Calculated properties

Q: What does r2SCAN give for orthorhombic ordered K0.75Li0.25Ge (Pnma)?
A: The unit cell volume (32 atoms) is 933.1 Å³.

Q: What does r2SCAN+rVV10 give for monoclinic MgPb2SnTe4 (P2/m)?
A: The unit cell volume is 252.5 Å³ and the number of atoms in the cell is 8.

Q: What does PBEsol give for wurtzite magnesium telluride?
A: The unit cell volume is 133.7 Å³ and the number of formula units Z is 2.

Task: estimate the optB88-vdW result for trigonal Pd2Se6Te (P-31m).
Answer: unit cell volume 205.1 Å³ and number of atoms in the cell 9

Q: What does r2SCAN give for Na2Hg (I4/mcm)?
A: The unit cell volume (12 atoms) is 351.3 Å³.

Task: estimate the EAM (force field) result for MgPb (C2/m).
Answer: unit cell volume 206.9 Å³ and number of atoms in the cell 8

Q: What does MACE-MPA-0 (machine-learned potential) give for Co4PtNi4 (I4/mmm)?
A: The unit cell volume (Z = 2) is 207.3 Å³.

Q: What does r2SCAN give for TiW5Sb2 (P-4m2)?
A: The unit cell volume (8 atoms) is 132.9 Å³ and the volume per atom is 16.61 Å³.

Q: What does SCAN give for rhombohedral HfHgTe2 (R-3m)?
A: The unit cell volume (hexagonal axes, Z = 3) is 443.8 Å³.

Q: What does LDA give for cubic CuInPd4 (F-43m)?
A: The unit cell volume (24 atoms) is 374.6 Å³ and the volume per atom is 15.61 Å³.

Q: What does HSEsol give for wurtzite aluminum nitride?
A: The unit cell volume is 41.00 Å³ and the number of formula units Z is 2.

Task: estimate the PBEsol result for hexagonal CSSn2 (P63/mmc).
Answer: unit cell volume 140.7 Å³ and number of formula units Z 2

Q: What does HSE06 give for Ag2AlBiO4 (P2/m)?
A: The unit cell volume (Z = 1) is 114.5 Å³ and the volume per atom is 14.31 Å³.

Task: estimate the PBE+U+D3(BJ)-ATM result for tetragonal Hf2O8SiSn (I-4m2).
Answer: unit cell volume 290.8 Å³ and number of atoms in the cell 24

Task: estimate the MACE-MPA-0 (machine-learned potential) result for Ca6SnSiO2 (I4/mmm).
Answer: unit cell volume (20 atoms) 450.6 Å³ and volume per atom 22.53 Å³

Task: estimate the PBEsol result for AsPNb2O8 (Pc).
Answer: unit cell volume (Z = 2) 311.4 Å³

Q: What does r2SCAN give for SrLaAlO4 (Cmcm)?
A: The unit cell volume (Z = 4) is 355.3 Å³.

Task: estimate the r2SCAN result for YLiGa (C2/m) (remark: doubtful: two programs disagree under PBEsol).
Answer: unit cell volume (Z = 4) 249.0 Å³

Q: What does B3LYP give for tetragonal Ca12Al14O33 (C12A7) (I-4)?
A: The unit cell volume (Z = 2) is 1745 Å³ and the volume per atom is 14.79 Å³.

Q: What does PBE give for HfZrN2 (C2/m)?
A: The unit cell volume is 380.8 Å³, the number of formula units Z is 8 and the volume per atom is 11.90 Å³.

Task: estimate the PBEsol result for KGa (Pnma).
Answer: unit cell volume (8 atoms) 281.2 Å³ and volume per atom 35.15 Å³

Task: estimate the r2SCAN result for hexagonal InPd2Sr (P63/mmc).
Answer: unit cell volume (Z = 2) 189.9 Å³

Task: estimate the PET-OMat-S (machine-learned potential) result for trigonal AlAsGa2Sb2 (P3m1).
Answer: unit cell volume (6 atoms) 168.2 Å³

Q: What does r2SCANh give for triclinic NNaO (P-1)?
A: The unit cell volume is 68.94 Å³, the number of formula units Z is 2 and the volume per atom is 11.49 Å³.

Task: estimate the r2SCAN result for Mo2WO9 (P-3m1).
Answer: unit cell volume (Z = 1) 163.6 Å³

Q: What does r2SCAN give for rhombohedral Fe3Ni6O16Si3 (R3m)?
A: The unit cell volume (hexagonal axes, 84 atoms) is 807.2 Å³.

Task: estimate the PBE+D3(BJ) result for 4H-SnS2 (P63mc).
Answer: unit cell volume (6 atoms) 135.5 Å³

Q: What does r2SCAN+rVV10 give for tetragonal Na2S4SiZn (I-4)?
A: The unit cell volume (Z = 2) is 345.1 Å³.

Task: estimate the MACE-MPA-0+D3(BJ) (machine-learned potential) result for CsRbCdZn2O4 (Cm).
Answer: unit cell volume (Z = 2) 305.2 Å³

Q: What does PBE give for monoclinic ZrSiO4 (zirconium silicate) (P2)?
A: The unit cell volume (18 atoms) is 338.1 Å³.

Q: What does vdW-DF-cx give for orthorhombic Ca2IrO4 (Cmmm)?
A: The unit cell volume is 198.5 Å³ and the number of formula units Z is 2.

Q: What does r2SCAN give for Mg2HgCdS4 (I-42m)?
A: The unit cell volume is 385.9 Å³ and the number of atoms in the cell is 16.